{"compound": "MgCd3S3Se", "space_group": "Pmm2", "method": "MACE-MPA-0 (machine-learned potential)", "cell volume (8 atoms) [Å³]": 167.2}
{"compound": "Gd2Th2UO10", "space_group": "R-3m", "method": "DFT-r2SCAN", "cell volume (hexagonal axes, Z = 3) [Å³]": 620.1}
{"compound": "Hf₃PtSe₈", "space_group": "#164", "method": "r2SCAN+D3(BJ)", "cell volume (12 atoms) [Å³]": 290.6}
{"compound": "ScFeB2O6", "space_group": "R-3", "method": "PET-OMat-S (machine-learned potential)", "remark": "not the ground state", "cell volume (hexagonal axes, 30 atoms) [Å³]": 293.2}
{"compound": "KRbLaYTe4", "space_group": "P2/m", "method": "DFT (LDA)", "cell volume [Å³]": 283.4, "number of formula units Z": 1}
{"compound": "BaCaCuIn", "space_group": "R3m", "method": "DFT-HSE06", "cell volume (hexagonal axes, 12 atoms) [Å³]": 433.8, "volume per atom [Å³]": 36.15}
{"compound": "KLiNb₂O₆", "space_group": "#146", "method": "MACE-MPA-0 (machine-learned potential)", "cell volume (hexagonal axes) [Å³]": 398.4, "number of atoms in the cell": 30}
{"compound": "In₂SeS", "space_group": "#186", "method": "PBEsol+D3", "cell volume [Å³]": 217.0, "number of atoms in the cell": 8, "volume per atom [Å³]": 27.13}
{"compound": "Mg₂Cd₂SSe₃", "space_group": "#156", "method": "PET-MAD-S 1.6+D3(BJ) (machine-learned potential)", "cell volume [Å³]": 209.7, "number of formula units Z": 1}
{"compound": "AlNbC₂", "space_group": "#123", "method": "MACE-MPA-0 (machine-learned potential)", "cell volume (Z = 1) [Å³]": 43.90, "volume per atom [Å³]": 10.98}
{"compound": "BeZnPb2As4", "space_group": "P1", "method": "PET-MAD-S 1.6 (machine-learned potential)", "cell volume (16 atoms) [Å³]": 401.3}
{"compound": "YScAu₂Ga₂", "space_group": "#164", "method": "PET-OMAD-S (machine-learned potential)", "cell volume [Å³]": 114.2, "number of formula units Z": 1}
{"compound": "Na6CuF12", "space_group": "R-3", "method": "DFT-r2SCAN", "cell volume (hexagonal axes, Z = 3) [Å³]": 739.3}
{"compound": "SbTaO₄", "space_group": "#65", "method": "DFT-PBE", "cell volume (Z = 2) [Å³]": 166.1}
{"compound": "IrAg", "space_group": "#187", "method": "DFT-PBE", "cell volume (2 atoms) [Å³]": 31.88, "volume per atom [Å³]": 15.94}
{"compound": "HfTa₂Nb₃N₆", "space_group": "#187", "method": "optB86b-vdW", "cell volume (Z = 1) [Å³]": 130.3, "volume per atom [Å³]": 10.86}
{"compound": "TaW2Tc", "space_group": "I-4", "method": "DFT-r2SCAN", "cell volume [Å³]": 510.7, "number of atoms in the cell": 32}
{"compound": "KInS₂", "space_group": "#166", "method": "DFT-r2SCAN", "cell volume (hexagonal axes) [Å³]": 287.9, "number of atoms in the cell": 12, "volume per atom [Å³]": 23.99}
{"compound": "DyNi₂B₂C", "space_group": "#139", "method": "DFT-r2SCAN", "cell volume (Z = 2) [Å³]": 128.3, "volume per atom [Å³]": 10.69}
{"compound": "Ti₂CoPtSi₂", "space_group": "#11", "method": "SevenNet-0 (machine-learned potential)", "cell volume (Z = 2) [Å³]": 168.0}
{"compound": "BaSrBiScO₆", "space_group": "#82", "method": "DFT-r2SCAN", "cell volume [Å³]": 285.8, "number of atoms in the cell": 20, "volume per atom [Å³]": 14.29}
{"compound": "Ag₂CdSnSe₄", "space_group": "#121", "method": "r2SCAN+rVV10", "cell volume (Z = 2) [Å³]": 440.6, "volume per atom [Å³]": 27.54}
{"compound": "wurtzite InP", "method": "DFT-PBE", "cell volume [Å³]": 105.7, "number of formula units Z": 2}
{"compound": "HfCuSi", "space_group": "#139", "method": "DFT-r2SCAN", "cell volume (Z = 4) [Å³]": 181.4}